Within MACE-MPA-0 (machine-learned potential), Co$_5$Ni$_2$Si$_2$Ge$_2$ (P3m1, no. 156) is found to have a volume of the unit cell of 130.2 Å³ and a number of formula units Z of 1. Ba$_4$Pt$_4$CdZn$_2$In (P222, no. 16) was studied in DFT (PBEsol), where its cell volume (12 atoms) equals 304.2 Å³. Within r2SCAN meta-GGA, Sc6Cu16Al7 (Fm-3m) is found to have a conventional cell volume (116 atoms) of 1684 Å³ and a volume per atom of 14.52 Å³. Na$_2$CdSi (F$\bar{4}$3m, no. 216) was studied in DFT (PBE), where its volume of the conventional unit cell equals 338.2 Å³ and its number of atoms in the cell equals 16.